First-principles data

r2SCAN meta-GGA predicts that orthorhombic Pt₆Pd₅Ti (space group Immm, No. 71) has a DOS at E_F of 1.18 per eV per atom. r2SCAN meta-GGA predicts that tetragonal InZn₃Au₄Ba₂ (space group P4̄m2, No. 115) has a DOS at E_F of 0.45 per eV per atom. r2SCAN meta-GGA gives hexagonal Zn₅Dy (space group P6/mmm, No. 191) a DOS at E_F of 0.29 per eV per atom. r2SCAN meta-GGA gives tetragonal Sn₂Ir₂Ba (space group P4/nmm, No. 129) a DOS at E_F of 0.53 per eV per atom. r2SCAN meta-GGA predicts that monoclinic Co₂Te₅ (space group C2/c, No. 15) has a DOS at E_F of 0.36 per eV per atom. r2SCAN meta-GGA predicts that tetragonal Zn₅Au₃Sr₂ (space group P4̄m2, No. 115) has a DOS at E_F of 0.40 per eV per atom. r2SCAN meta-GGA gives Pt5GeSb (space group P4/mmm) a DOS at E_F of 0.47 per eV per atom. r2SCAN meta-GGA gives Au2HfAl (space group Fm-3m) a DOS at E_F of 0.26 per eV per atom. r2SCAN meta-GGA predicts that orthorhombic PdTaB (space group Cmcm, No. 63) has a DOS at E_F of 0.34 per eV per atom. r2SCAN meta-GGA gives ZrTiGa6 (space group P4/mmm) a DOS at E_F of 0.47 per eV per atom. r2SCAN meta-GGA gives HfZrTiNiPd3As4 (space group Pm) a DOS at E_F of 0.11 per eV per atom. r2SCAN meta-GGA predicts that tetragonal V₅Si₄ (space group P4₁2₁2, No. 92) has a DOS at E_F of 0.72 per eV per atom. r2SCAN meta-GGA predicts that Bi25O35(AsO4) (space group P1) has a DOS at E_F of 0.17 per eV per atom. r2SCAN meta-GGA predicts that orthorhombic NpSiH (space group Cmcm, No. 63) has a DOS at E_F of 0.22 per eV per atom. r2SCAN meta-GGA predicts that PdIn2 (space group Fm-3m) has a DOS at E_F of 0.37 per eV per atom. r2SCAN meta-GGA predicts that trigonal Ti₂InSr₃O₉ (space group P3̄m1, No. 164) has a DOS at E_F of 0.31 per eV per atom.